DFT results

tetragonal CaCu3O4 in No. 123 | r²SCAN+U+rVV10 | shear modulus of elasticity: 49 GPa | elastic modulus: 128 GPa
rhombohedral AsSi3Te3Y8 in No. 166 | r²SCAN+rVV10 | shear modulus of elasticity: 41.0 GPa | elastic modulus: 101 GPa | Poisson's ratio (μ): 0.23 | mass per unit volume: 4.93 g/cm³ | bulk modulus under hydrostatic loading: 62.7 GPa | universal anisotropy factor AU: 0.74
NiO2 in Pnnm | r²SCAN | shear modulus of elasticity: 133 GPa | elastic modulus: 336 GPa
tetragonal BaCa2Mg3 in No. 123 | r²SCAN | shear modulus of elasticity: 8.8 GPa | elastic modulus: 23.3 GPa | Poisson's ratio (μ): 0.32 | mass per unit volume: 2.32 g/cm³ | bulk modulus under hydrostatic loading: 21.9 GPa | universal anisotropy factor AU: 13
triclinic AlBa2S4 in No. 2 | r²SCAN+rVV10 | shear modulus of elasticity: 19.7 GPa | elastic modulus: 51.1 GPa | Poisson's ratio (μ): 0.30 | mass per unit volume: 3.78 g/cm³ | bulk modulus under hydrostatic loading: 41.0 GPa | universal anisotropy factor AU: 0.73
trigonal Bi2O2S in No. 164 | r²SCAN | shear modulus of elasticity: 44.1 GPa | elastic modulus: 116 GPa | Poisson's ratio (μ): 0.32 | mass per unit volume: 8.66 g/cm³ | bulk modulus under hydrostatic loading: 105 GPa | universal anisotropy factor AU: 0.36
ZrMoN2 in P63/mmc | r²SCAN+rVV10 | shear modulus of elasticity: 129 GPa | elastic modulus: 337 GPa
orthorhombic C2Nb3 in No. 71 | r²SCAN | shear modulus of elasticity: 134 GPa | elastic modulus: 337 GPa
orthorhombic Co2Pt in No. 63 | r²SCAN | shear modulus of elasticity: 87.0 GPa | elastic modulus: 232 GPa | Poisson's ratio (μ): 0.33 | mass per unit volume: 13.9 g/cm³ | bulk modulus under hydrostatic loading: 231 GPa | universal anisotropy factor AU: 0.23
hexagonal B6HfTi2 in No. 191 | r²SCAN+rVV10 | shear modulus of elasticity: 259 GPa | elastic modulus: 584 GPa
trigonal Br2Mg in No. 164 | r²SCAN+rVV10 | shear modulus of elasticity: 12.4 GPa | elastic modulus: 31.2 GPa | Poisson's ratio (μ): 0.26 | mass per unit volume: 3.85 g/cm³ | bulk modulus under hydrostatic loading: 18.6 GPa | universal anisotropy factor AU: 3.0 [measured: density = 3720 kg/m³ (298 K)]
triclinic AgCoY3 in No. 2 | r²SCAN | shear modulus of elasticity: 16.1 GPa | elastic modulus: 43.9 GPa | Poisson's ratio (μ): 0.37 | mass per unit volume: 5.79 g/cm³ | bulk modulus under hydrostatic loading: 53.7 GPa | universal anisotropy factor AU: 2.2
orthorhombic Bi6Ca4O13 in No. 38 | r²SCAN | shear modulus of elasticity: 29.1 GPa | elastic modulus: 75.7 GPa | Poisson's ratio (μ): 0.30 | mass per unit volume: 7.18 g/cm³ | bulk modulus under hydrostatic loading: 62.3 GPa | universal anisotropy factor AU: 0.87
tetragonal MgRh2Sc in No. 123 | r²SCAN | shear modulus of elasticity: 65.9 GPa | elastic modulus: 171 GPa | Poisson's ratio (μ): 0.30 | mass per unit volume: 7.34 g/cm³ | bulk modulus under hydrostatic loading: 140 GPa | universal anisotropy factor AU: 0.01
Co2Si in Pnma | r²SCAN | shear modulus of elasticity: 118 GPa | elastic modulus: 303 GPa | Poisson's ratio (μ): 0.29 | mass per unit volume: 7.74 g/cm³ | bulk modulus under hydrostatic loading: 235 GPa | universal anisotropy factor AU: 0.17 [measured: Young's modulus = 150 GPa, density = 7.28 g/cm³ (273 K)]
orthorhombic In4LaNi in No. 63 | r²SCAN | shear modulus of elasticity: 35.8 GPa | elastic modulus: 92.2 GPa | Poisson's ratio (μ): 0.29 | mass per unit volume: 7.91 g/cm³ | bulk modulus under hydrostatic loading: 71.5 GPa | universal anisotropy factor AU: 0.31
tetragonal GeMn2 in No. 139 | r²SCAN | shear modulus of elasticity: 49.3 GPa | elastic modulus: 124 GPa | Poisson's ratio (μ): 0.26 | mass per unit volume: 6.82 g/cm³ | bulk modulus under hydrostatic loading: 84.9 GPa | universal anisotropy factor AU: 0.69
NaCaYCdF8 in I-4m2 | r²SCAN | shear modulus of elasticity: 38 GPa | elastic modulus: 100 GPa
monoclinic CaLuO6PbTa in No. 4 | r²SCAN | shear modulus of elasticity: 67 GPa | elastic modulus: 174 GPa
triclinic GaHf3O16TaZr3 in No. 1 | r²SCAN | shear modulus of elasticity: 101 GPa | elastic modulus: 260 GPa
orthorhombic Se4Zr3 in No. 65 | r²SCAN+rVV10 | shear modulus of elasticity: 44 GPa | elastic modulus: 113 GPa
tetragonal Co6PtRh in No. 123 | r²SCAN | shear modulus of elasticity: 106 GPa | elastic modulus: 271 GPa
orthorhombic CaSiSr in No. 62 | GGA-PBEsol | shear modulus of elasticity: 24 GPa | elastic modulus: 59 GPa
orthorhombic Al4FeIrY2 in No. 38 | r²SCAN | shear modulus of elasticity: 49.2 GPa | elastic modulus: 126 GPa | Poisson's ratio (μ): 0.28 | mass per unit volume: 5.92 g/cm³ | bulk modulus under hydrostatic loading: 92.0 GPa | universal anisotropy factor AU: 0.68
orthorhombic P2RuV in No. 26 | r²SCAN | shear modulus of elasticity: 113 GPa | elastic modulus: 280 GPa | Poisson's ratio (μ): 0.24 | mass per unit volume: 6.60 g/cm³ | bulk modulus under hydrostatic loading: 175 GPa | universal anisotropy factor AU: 0.36
GaCrSe3 in Cmc21 | r²SCAN+rVV10 | shear modulus of elasticity: 22.2 GPa | elastic modulus: 56.3 GPa | Poisson's ratio (μ): 0.27 | mass per unit volume: 5.33 g/cm³ | bulk modulus under hydrostatic loading: 34.6 GPa | universal anisotropy factor AU: 4.0
tetragonal N2Nb3O4 in No. 86 | r²SCAN | shear modulus of elasticity: 99 GPa | elastic modulus: 256 GPa
orthorhombic EuSe4Y2 in No. 62 | r²SCAN+rVV10 | shear modulus of elasticity: 29.0 GPa | elastic modulus: 73.9 GPa | Poisson's ratio (μ): 0.28 | mass per unit volume: 5.68 g/cm³ | bulk modulus under hydrostatic loading: 53.7 GPa | universal anisotropy factor AU: 0.32
Zr2CoP in P21/m | r²SCAN | shear modulus of elasticity: 86.8 GPa | elastic modulus: 218 GPa | Poisson's ratio (μ): 0.26 | mass per unit volume: 6.77 g/cm³ | bulk modulus under hydrostatic loading: 149 GPa | universal anisotropy factor AU: 0.22
trigonal Al7LiN6O2 in No. 164 | r²SCAN | shear modulus of elasticity: 105 GPa | elastic modulus: 263 GPa
monoclinic CGd3I3 in No. 11 | r²SCAN+rVV10 | shear modulus of elasticity: 26.1 GPa | elastic modulus: 63.0 GPa | Poisson's ratio (μ): 0.21 | mass per unit volume: 7.16 g/cm³ | bulk modulus under hydrostatic loading: 35.2 GPa | universal anisotropy factor AU: 0.25
TaNb2O8 in P-1 | r²SCAN | shear modulus of elasticity: 62 GPa | elastic modulus: 167 GPa